Computed values

compound & space group & system & functional & WF [eV] \\
\hline
Cu3AsSe2S2 & Fmm2 & (010) surface, ending in CuAsS2 over Cu2Se2 & r²SCAN & 5.50 \\
Hf3Mn2Ga6(011) & Pmmn & terminated by 2 Mn over Ga and HfGa & r²SCAN & 4.15 \\
Pt5S4(10-2) & P21/c & - & r²SCAN+rVV10 & 5.40 \\
Zr3O & - & film with its surfaces parallel to the (11-20) planes, ≈11 Å thick, Zr → Sn substitution at the outermost Zr sites & GGA-PBEsol & 4.55 \\
La2Pd3AlSi4(001) & P-4m2 & terminated by La over Si & r²SCAN & 2.40 \\
Ti5Ru(40-1) & C2/m & - & r²SCAN & 3.56 \\
Pd5B(001) & P21/c & - & r²SCAN & 4.67 \\
SrNi2Ge & Pmmn & (001) surface, no spin & r²SCAN & 2.04 \\
YScAg4(101) & P4/mmm & 10.0 Å thick film & r²SCAN & 4.18 \\
FePdP(100) & P4/nmm & 7.2 Å thick film & HSE & 5.02 \\
BaFe2IrO6(O2) & P-1 & (1-10) face, terminated by O over O & r²SCAN & 5.29 \\
Na7SrMgPd(110) & P4mm & - & r²SCAN & 2.68 \\